Simulation summary

Task: estimate the r²SCAN result for WRe₂C₂ in P6₃/mmc, No. 194.
Answer: calculated electronic band gap 0.00 eV

Q: What does an optimally tuned hybrid with spin-orbit coupling give for K₄BeAs₂ in R3̄m, No. 166?
A: The calculated electronic band gap is 2.26 eV.

Task: estimate the HSE result for (C₈H₁₂N₂)(C₂H₂O₄) in P1̄, No. 2.
Answer: calculated electronic band gap 4.28 eV

Task: estimate the HSE result for CuMgBeInTe4 in I-4.
Answer: calculated electronic band gap 1.54 eV

Task: estimate the HSE result for Li₂Ba₂SbAs in P6̄m2, No. 187.
Answer: calculated electronic band gap 1.34 eV

Q: What does r2SCAN+rVV10 give for K₃LaCl₆ in P2₁/c, No. 14?
A: The calculated electronic band gap is 5.38 eV.

Task: estimate the HSE result for Sr₅Cr₃O₁₂F in P2₁, No. 4.
Answer: calculated electronic band gap 2.29 eV

Q: What does HSE give for Li₂Mg₃Cl₈ in C2/m, No. 12?
A: The calculated electronic band gap is 6.86 eV.

Task: estimate the evGW0@PBEsol result for Rb₂MgIBr₃ in Immm, No. 71 (at a pressure of 4.5 GPa).
Answer: calculated electronic band gap 6.03 eV

Task: estimate the optB88-vdW result for Y₂Ir₂In in Immm, No. 71 (+3% (100) biaxial strain, out-of-plane dimension fixed).
Answer: calculated electronic band gap 0.00 eV

Q: What does r2SCAN+rVV10 give for YInTe₂ in R3m, No. 160?
A: The calculated electronic band gap is 0.09 eV.

Q: What does r²SCAN give for Mg₄Ni₃Pd in R3̄m, No. 166?
A: The calculated electronic band gap is 0.00 eV.